Simulation summary

compound & symmetry & case & functional & substitution energy E_sub [eV] \\
\hline
orthorhombic ordered Ga0.875Al0.125P0.75As0.25 & Cmm2 & Sn dopant on an As site, 1 out of 4 & DFT (PBEsol) & 1.54 \\